DFT results

| Crystal | Space group | Case | Theory | Result |
|---|---|---|---|---|
| orthorhombic TiMoSi | Pnma, no. 62 | - | r2SCAN | bulk modulus K 195 GPa |
| BaSeS | Cmcm | sheet, 1 layer | rVV10 | surface electron affinity χ 3.43 eV |
| Y5Pt2Bi | Amm2 | - | r2SCAN | cell volume per atom 28.0 Å³/atom |
| monoclinic Sc4RuBi | C2/c, no. 15 | - | r2SCAN | relative change in magnetic moment per unit volumetric strain, (dM/M)/(dV/V) 2.08; incompressibility K 54.3 GPa |
| BaTiSe3 | C2/m | - | r2SCAN+rVV10 | formation energy -1.77 eV per atom |
| cubic TaCoIrCu | F-43m, no. 216 | - | r2SCAN | Im ε_inter at ħω = 3 eV 21; Im ε_inter at ħω = 5 eV 10 |
| monoclinic Mo4Rh8Co3Ir | Cm, no. 8 | - | r2SCAN | total magnetic moment per atom 0.29 Bohr magnetons per atom |
| monoclinic bismuth metaphosphate (BiP3O9) | P2_1/c, no. 14 | - | r2SCAN | minimum P–O interatomic distance 1.48 Å; minimum Bi–O interatomic distance 2.24 Å |
| tetragonal Ba3Ta2O7 | I4/mmm, no. 139 | - | r2SCAN | wavelength of the reflectance dip 550 nm; reflectivity at the bottom of the spectral dip 3 % |
| cubic K4GeSe4 | P-43n, no. 218 | arsenic substitutional on selenium, lattice site 24i, frac. coords [0.1, 0.35, 0.61] | HSE06 | (+2/+1) charge transition level above the VBM 0.03 eV; (+2/+1) charge transition level below the CBM 3.20 eV; (+1/0) charge transition level above the VBM 1.16 eV; (+1/0) charge transition level below the CBM 2.08 eV; (0/-1) charge transition level above the VBM 2.03 eV; (0/-1) charge transition level below the CBM 1.20 eV |
| C12H8CuN8NiO4 | C2/c | - | r2SCAN+rVV10 | width of the fully spin-polarized energy window below the VBM 0.25 eV; opposite-spin conduction band edge above the CBM 0.88 eV |
| orthorhombic IrGe2 | Pnnm, no. 58 | - | PET-OMat-S (machine-learned potential) | isotropic shear modulus μ (Hill approximation) 58.32 GPa; Young's modulus (Voigt–Reuss–Hill average) 152.9 GPa; ν_H 0.311; aggregate compressional wave velocity V_P 4.476 km/s; transverse elastic wave velocity in the polycrystal 2.343 km/s; θ_D from the mean sound velocity 300.1 K |
| rhombohedral YScAl2N4 | R3m, no. 160 | -1.6% equibiaxial strain in (10-10) | r2SCAN | unit cell dimension a 3.123 Å; lattice parameter c 29.95 Å; theoretical density 4.870 g/cc; mean distance to the closest neighbouring atom 2.138 Å; shortest Al–neighbor distance in the first coordination shell 2.073 Å; d_max from Al to its first coordination shell 2.176 Å |
| orthorhombic MgNi2P | Cmcm, no. 63 | - | r2SCAN | Im ε_inter at ħω = 0.5 eV 33; Im ε_inter at ħω = 0.75 eV 28; Im ε_inter at ħω = 1 eV 20; Im ε_inter at ħω = 1.25 eV 17; Im ε_inter at ħω = 1.5 eV 18; Im ε_inter at ħω = 2 eV 17 |
| cubic NbRhGe | F-43m, no. 216 | vacant rhodium site, under the most favorable growth conditions for the defect | r2SCAN with HSE06 band edges | formation energy (E_F = E_g/2) 1.87 eV |
| Tl2SnF4 | P21/m | - | r2SCAN | valence-band separation E_v1 − E_v2 1.00 eV |